{"compound": "SmPd2Al2", "space_group": "P4/nmm", "method": "r2SCAN meta-GGA", "unit cell volume (Z = 2) [Å³]": 188.1}
{"compound": "NaBeSb", "space_group": "P6_3/mmc", "method": "r²SCAN+D3(BJ)", "cell volume V [Å³]": 134.3, "number of atoms in the cell": 6}